DFT results

We ran DFT-PBEsol on hexagonal Y$_2$ScCS$_2$ [P6$_3$/mmc, hexagonal] and found that its unit-cell volume is 216.0 Å³ and its number of atoms in the cell is 12.